{"formula": "rhombohedral Al2Ga3PAs4", "sg": "R3m", "xc": "GFN1-xTB (tight binding)", "remark": "without LO-TO splitting", "highest zone-center phonon [cm⁻¹]": 355}
{"formula": "trigonal Mg2Cd6Se5Te3", "sg": "P3m1", "xc": "HSE06", "remark": "doubtful: it includes the strain energy of another functional's geometry", "formation energy [eV per atom]": -0.82}
{"formula": "triclinic SrAsO3", "sg": "P1", "xc": "r²SCAN", "hole mass (at 5° from b) [m_e]": 2.4, "hole mass (at 7° from a) [m_e]": 11}
{"formula": "monoclinic VPS4", "sg": "C2/m", "xc": "r2SCAN+rVV10", "hole density of states mass [m_e]": 0.60, "effective density of valence states at 300 K [per cm³]": 1.2e+19, "distance to the next valence band of its spin [eV]": 0.36}
{"formula": "NaHg2OsO4", "sg": "I-4m2", "xc": "r2SCAN+rVV10", "formation energy [eV per atom]": -0.87}
{"formula": "Mg6Zn5Sn", "sg": "Immm", "xc": "r²SCAN", "absorption of a small sphere in water (400 to 700 nm) [μm²/μm³]": 7.6, "absorption of a small sphere in water (700 to 1350 nm) [μm²/μm³]": 1.8}
{"formula": "VAlB", "sg": "Cmcm", "xc": "r²SCAN", "density [g/cm³]": 4.53, "energy above competing phases [meV/atom]": 45, "cohesive energy [eV/atom]": 5.40, "states at Fermi level [per eV per atom]": 0.52}
{"formula": "trigonal SmCs3Sb2O6", "sg": "P-3m1", "xc": "HSE06", "remark": "4f levels left out", "computed least direct gap [eV]": 3.93, "computed band gap with spin-orbit coupling [eV]": 3.85, "computed least direct gap with spin-orbit coupling [eV]": 3.88}
{"formula": "rhombohedral Pt3RhBa8", "sg": "R-3m", "xc": "r2SCAN+rVV10", "permittivity at 633 nm (ε1)": 1.4, "permittivity at 633 nm (ε2)": 8.7}
{"formula": "monoclinic Ti2RbBr6", "sg": "C2/m", "xc": "r2SCAN+U+rVV10", "electron effective mass [electron masses]": 4.20}
{"formula": "amorphous (Al0.7La0.3)2O3", "xc": "r²SCAN", "remark": "a learned potential made the glass", "static dielectric constant": 14.174}
{"formula": "monoclinic ordered ZrTe0.5S1.5", "sg": "C2/m", "case": "p-type conduction", "xc": "r2SCAN + spin-orbit coupling", "remark": "The undoped crystal's own electrons and holes change the coefficient by 10 μV/K or more up to 10¹⁹ per cm³ at 300 K, up to 10²⁰ at 600 K and up to 10²⁰ at 900 K, and the second set's often at heavier doping and lower temperature too. Those values hang on the gap, and on giving electrons and holes the same relaxation time. r2SCAN usually makes a gap too narrow. HSE06 gives these bands a gap of 0.39 eV", "highest power factor over relaxation time (300 K) [×10¹⁰ W/(m K² s)]": 8.6, "highest power factor over relaxation time (600 K) [×10¹⁰ W/(m K² s)]": 14, "highest power factor over relaxation time (900 K) [×10¹⁰ W/(m K² s)]": 16}
{"formula": "orthorhombic Mo5W7", "sg": "Cmmm", "xc": "r²SCAN", "reflectance (450 nm) [%]": 55, "reflectance (550 nm) [%]": 57, "reflectance (633 nm) [%]": 58, "reflectance (650 nm) [%]": 57}
{"formula": "monoclinic W2Ba2N5", "sg": "C2/m", "xc": "r²SCAN", "formation energy [eV per atom]": -0.92}
{"formula": "NiAuS2", "sg": "P63/mmc", "xc": "r²SCAN", "wavelength (dip in reflectance) [nm]": 630, "reflectance (dip in reflectance) [%]": 34}
{"formula": "huntite-type GdAl3B4O12", "xc": "r²SCAN", "mean Bader charge (Gd) [e]": 2.24, "mean Bader charge (Al) [e]": 2.61, "mean Bader charge (B) [e]": 2.43, "mean Bader charge (O) [e]": -1.65}